MACE-MPA-0 (machine-learned potential) gives rhombohedral AlIn2LuS6 in R3, No. 146 a volume of 21.5 Å^3/atom.

r2SCAN with spin–orbit coupling predicts that electrons in the conduction band of orthorhombic B7Tb3W in Cmcm, No. 63 (remark: The undoped crystal's own electrons and holes change the coefficient by 10 μV/K or more up to 10²¹ per cm³ at 300 K, up to 10²¹ at 600 K and up to 10²¹ at 900 K, and the second set's often at heavier doping and lower temperature too. Those values hang on the overlap, and on giving electrons and holes the same relaxation time. r2SCAN can close a real gap. In the DFT code and without spin-orbit coupling, HSE06 gives these bands no gap) has a 600 K Seebeck coefficient when doped to 1e+18 carriers per cubic centimeter of -1 μV/K, a 600 K Seebeck coefficient when doped to 1e+19 carriers per cubic centimeter of -1 μV/K, a 600 K Seebeck coefficient when doped to 1e+20 carriers per cubic centimeter of -6 μV/K and a 600 K Seebeck coefficient when doped to 1e+21 carriers per cubic centimeter of -39 μV/K.